Calculated properties

According to DFT-r2SCAN, cubic Ba3Al2O5Te (P213, #198) has a unit cell volume (Z = 4) of 953.9 Å³. At the MACE-MPA-0 (machine-learned potential) level, In4PAsSb2 (P3m1) shows a unit cell volume of 255.8 Å³ and a number of formula units Z of 1.